First-principles data

We ran derived from G₀W₀@HSE06 on O7 P2 Pd2 (#15) and found that its widening of HSE06's gap by G0W0 is 1.42 eV.